Formula & Symmetry & System & Theory & Remark & Result \\
\hline
defect zincblende P$_4$Si$_3$ & - & B substituting for Si, in the growth regime where the defect forms most readily & r2SCAN with HSE06 band edges & further charges may be stable & defect formation energy at mid-gap 1.80 eV \\
Au$_8$HfScZn$_2$ & P-1, #2 & under an applied pressure of 1.5 GPa & GGA-PBEsol & - & mean atomic volume 16.8 A^3/atom \\
Cr$_3$RuZr$_2$ & Cmcm, #63 & - & r2SCAN with spin–orbit coupling & - & orbital moment per Ru atom (M ∥ c) 0.004 μ_B; Ru orbital magnetic moment (spin quantization axis along a) 0.003 μ_B \\
NbNiPtTa & P4mm, #99 & - & r²SCAN & - & ε$_1$ at 633 nm 7.2; dielectric loss factor ε″ at 633 nm wavelength 27 \\
AsLa$_3$NS & P2$_1$/m, #11 & - & r2SCAN+rVV10 & - & average Bader charge of La 1.63 e; average Bader charge of As -1.79 e; average Bader charge of N -1.67 e; average Bader charge of S -1.44 e \\
Cl$_6$CuRbRh & C2, #5 & - & r2SCAN+U+rVV10 & - & ΔE$_{hull}$ 53 meV/atom; crystal density 3.21 g cm⁻³ \\
mercuric tellurite & P-1, #2 & - & r²SCAN & - & mean atomic volume 15.9 A^3/atom \\
HO$_2$Sm & P2$_1$/m, #11 & - & HSE & 4f levels left out & calculated minimum direct energy gap 5.58 eV \\